Calculated properties

According to r2SCAN, Mg3PdCu2 (space group P-3m1) has a colour CIELAB (L*) of 88, a colour CIELAB (a*) of -1, a colour CIELAB (b*) of 1 and a colour CIELAB (C*) of 1. According to r²SCAN+rVV10, Y3IrI3 (space group P21/m) has an electrons per atom (filled shells, Y 4d) of 2.0, a band centre from the Fermi level (filled shells, Y 4d) of -2.97 eV, an electrons per atom (filled shells, Ir 5d) of 7.9, a band centre from the Fermi level (filled shells, Ir 5d) of -2.94 eV, an electrons per atom (filled shells, I 5p) of 5.3 and a band centre from the Fermi level (filled shells, I 5p) of -4.86 eV.